First-principles data

Formula & Space group & Method & Result \\
\hline
Sc$_2$RuP & Amm2 & DFT (LDA) & density of states within about 0.2 eV of the Fermi level 0.628 states/eV per atom; mean Fermi velocity 3.084 10⁵ m/s \\
AgZn$_6$Ga$_{12}$ & R-3 & DFT-r2SCAN & field gradient Vzz (Ag) 8.55 ×10²¹ V/m²; field gradient's asymmetry (Ag) 0.00; field gradient Vzz (Zn) 2.92 ×10²¹ V/m²; field gradient's asymmetry (Zn) 0.67; quadrupole coupling size (Zn) 8.62 MHz; highest NQR line (Zn) 2.41 MHz \\